Q: What does GGA-PBEsol give for Hf5CN4 (space group R-3m)?
A: The unit cell volume (hexagonal axes) is 345.2 Å³ and the number of formula units Z is 3.

Q: What does r²SCAN+U give for CaMn2F6 (space group P4_2/mnm)?
A: The unit cell volume is 252.7 Å³ and the number of atoms in the cell is 18.